Simulation summary

crystal & symmetry & theory & remark & result \\
\hline
SiN (silicon mononitride) & P-3m1 & r²SCAN & - & total magnetic moment 0.00 μB/formula unit \\
Na2Zr3O2N2 & P-3m1 & r2SCAN+rVV10 & - & magnetic moment 0.00 μB per formula unit \\
Tl2WO4 (thallium tungstate) & Fdd2 & GGA-PBE & - & magnetic moment 0.00 μB/formula unit \\
CrFe2Pd2 & Fmmm & LDA & doubtful; another spin order may be lower & total magnetic moment 2.84 μB/formula unit \\